DFT (r2SCAN) gives O₁₁V₂W₂ (C2/m, no. 12) a volume of 13.2 Å^3/atom.